First-principles data

[r2SCAN+rVV10] diphosphoryl tetrafluoride (P2O3F4) in Pcca, no. 54: mean Bader effective charge Q_B of P = 3.91 e, mean Bader effective charge Q_B of O = -1.52 e, mean Bader effective charge Q_B of F = -0.81 e
[r²SCAN] Li2BaAl2Ge2 in R-3m: mean Bader effective charge Q_B of Li = 0.85 e, mean Bader effective charge Q_B of Ba = 1.23 e, mean Bader effective charge Q_B of Al = 0.73 e, mean Bader effective charge Q_B of Ge = -2.19 e
[r²SCAN] SrPdO3 in P63mc: mean Bader effective charge Q_B of Sr = 1.68 e, mean Bader effective charge Q_B of Pd = 1.37 e, mean Bader effective charge Q_B of O = -1.02 e
[r²SCAN] TaRhPt3 in C2/c, no. 15: mean Bader effective charge Q_B of Ta = 1.78 e, mean Bader effective charge Q_B of Rh = -0.16 e, mean Bader effective charge Q_B of Pt = -0.54 e
[r²SCAN] SrIrIn3 in Imma: mean Bader effective charge Q_B of Sr = 1.35 e, mean Bader effective charge Q_B of Ir = -1.42 e, mean Bader effective charge Q_B of In = 0.02 e
[r²SCAN] Ag4AlSn in P4/mmm: mean Bader effective charge Q_B of Ag = -0.35 e, mean Bader effective charge Q_B of Al = 1.31 e, mean Bader effective charge Q_B of Sn = 0.10 e
[r²SCAN] LaNi4Cu in Cmmm, no. 65: mean Bader effective charge Q_B of La = 1.44 e, mean Bader effective charge Q_B of Ni = -0.31 e, mean Bader effective charge Q_B of Cu = -0.22 e
[r²SCAN] Cr2Rh3Pt3 in Pmmm: mean Bader effective charge Q_B of Cr = 1.12 e, mean Bader effective charge Q_B of Rh = -0.17 e, mean Bader effective charge Q_B of Pt = -0.57 e
[r²SCAN] CaMgInGa in F-43m, no. 216: mean Bader effective charge Q_B of Ca = 1.27 e, mean Bader effective charge Q_B of Mg = 1.45 e, mean Bader effective charge Q_B of In = -1.46 e, mean Bader effective charge Q_B of Ga = -1.26 e
[r2SCAN+rVV10] ZrP2S7 in Fddd, no. 70: mean Bader effective charge Q_B of Zr = 2.16 e, mean Bader effective charge Q_B of P = 1.61 e, mean Bader effective charge Q_B of S = -0.77 e
[r²SCAN] MgCoB in P4/nmm, no. 129: mean Bader effective charge Q_B of Mg = 1.57 e, mean Bader effective charge Q_B of Co = -0.35 e, mean Bader effective charge Q_B of B = -1.22 e
[r2SCAN+rVV10] C11H13ClF3N3O4S3 in Cc, no. 9: mean Bader effective charge Q_B of C = 0.28 e, mean Bader effective charge Q_B of H = 0.18 e, mean Bader effective charge Q_B of O = -1.39 e, mean Bader effective charge Q_B of N = -1.35 e, mean Bader effective charge Q_B of S = 2.14 e, mean Bader effective charge Q_B of Cl = -0.22 e
[r2SCAN+U] MgFe3(PO4)3 in P1, no. 1: mean Bader effective charge Q_B of Mg = 1.78 e, mean Bader effective charge Q_B of Fe = 1.67 e, mean Bader effective charge Q_B of P = 3.89 e, mean Bader effective charge Q_B of O = -1.54 e
[r2SCAN+rVV10] C12H9BrO in Cc, no. 9: mean Bader effective charge Q_B of C = 0.05 e, mean Bader effective charge Q_B of H = 0.07 e, mean Bader effective charge Q_B of O = -1.20 e, mean Bader effective charge Q_B of Br = -0.10 e
[r2SCAN+rVV10] C13H15Cl2NO3Ru in P-1, no. 2: mean Bader effective charge Q_B of N = -1.17 e, mean Bader effective charge Q_B of H = 0.25 e, mean Bader effective charge Q_B of Ru = 1.01 e, mean Bader effective charge Q_B of C = 0.10 e, mean Bader effective charge Q_B of O = -1.24 e, mean Bader effective charge Q_B of Cl = -0.64 e
[r²SCAN] Nb2CrB2 in P4/mbm, no. 127: mean Bader effective charge Q_B of Nb = 1.19 e, mean Bader effective charge Q_B of Cr = 0.25 e, mean Bader effective charge Q_B of B = -1.31 e
[r²SCAN] Ce5Th3N8 in R-3m: mean Bader effective charge Q_B of Ce = 1.68 e, mean Bader effective charge Q_B of Th = 2.12 e, mean Bader effective charge Q_B of N = -1.85 e
[r²SCAN] Sr11Ca in P4/mmm: mean Bader effective charge Q_B of Sr = 0.12 e, mean Bader effective charge Q_B of Ca = -1.29 e
[r²SCAN] Cu4GaP10 in R3m, no. 160: mean Bader effective charge Q_B of Cu = 0.22 e, mean Bader effective charge Q_B of Ga = 0.57 e, mean Bader effective charge Q_B of P = -0.15 e
[r2SCAN+U] NbMoO4 in Cmmm, no. 65: mean Bader effective charge Q_B of Nb = 2.88 e, mean Bader effective charge Q_B of Mo = 2.06 e, mean Bader effective charge Q_B of O = -1.23 e
[r²SCAN] Y2Ni3Al9 in Cmcm, no. 63: mean Bader effective charge Q_B of Y = 1.40 e, mean Bader effective charge Q_B of Ni = -3.01 e, mean Bader effective charge Q_B of Al = 0.69 e
[r²SCAN] Y7Pt2Se2 in Imm2, no. 44: mean Bader effective charge Q_B of Y = 1.35 e, mean Bader effective charge Q_B of Pt = -3.07 e, mean Bader effective charge Q_B of Se = -1.66 e
[r²SCAN] Hf2MoB2 in Immm, no. 71: mean Bader effective charge Q_B of Hf = 1.45 e, mean Bader effective charge Q_B of Mo = -0.33 e, mean Bader effective charge Q_B of B = -1.29 e
[r2SCAN+rVV10] Tl3U2NpS6 in C2/m, no. 12: mean Bader effective charge Q_B of Tl = 0.59 e, mean Bader effective charge Q_B of U = 1.92 e, mean Bader effective charge Q_B of Np = 1.82 e, mean Bader effective charge Q_B of S = -1.24 e
[r2SCAN+U] MgNi2TeO6 in P21/c, no. 14: mean Bader effective charge Q_B of Mg = 1.77 e, mean Bader effective charge Q_B of Ni = 1.33 e, mean Bader effective charge Q_B of Te = 3.43 e, mean Bader effective charge Q_B of O = -1.31 e
[r²SCAN] Gd3(BO3)2F3 in C2/c: mean Bader effective charge Q_B of Gd = 2.29 e, mean Bader effective charge Q_B of B = 2.41 e, mean Bader effective charge Q_B of O = -1.54 e, mean Bader effective charge Q_B of F = -0.81 e
[r2SCAN+rVV10] LaY2Te4 in Cmcm: mean Bader effective charge Q_B of La = 1.68 e, mean Bader effective charge Q_B of Y = 1.78 e, mean Bader effective charge Q_B of Te = -1.31 e
[r²SCAN] PdGeIrO6 in P-31c, no. 163: mean Bader effective charge Q_B of Pd = 1.42 e, mean Bader effective charge Q_B of Ge = 2.52 e, mean Bader effective charge Q_B of Ir = 2.01 e, mean Bader effective charge Q_B of O = -0.99 e
[r²SCAN] Y2Ni5Zn5 in Pmmm: mean Bader effective charge Q_B of Y = 1.72 e, mean Bader effective charge Q_B of Ni = -0.51 e, mean Bader effective charge Q_B of Zn = -0.17 e
[r²SCAN] MgRh2P in Pnma, no. 62: mean Bader effective charge Q_B of Mg = 1.63 e, mean Bader effective charge Q_B of Rh = -0.59 e, mean Bader effective charge Q_B of P = -0.44 e
[r²SCAN] Pd4Pt3Cu2 in C2/m, no. 12: mean Bader effective charge Q_B of Pd = 0.02 e, mean Bader effective charge Q_B of Pt = -0.27 e, mean Bader effective charge Q_B of Cu = 0.37 e
[r²SCAN] CsCdHfF7 in Cmcm, no. 63: mean Bader effective charge Q_B of Cs = 0.94 e, mean Bader effective charge Q_B of Cd = 1.56 e, mean Bader effective charge Q_B of Hf = 2.92 e, mean Bader effective charge Q_B of F = -0.77 e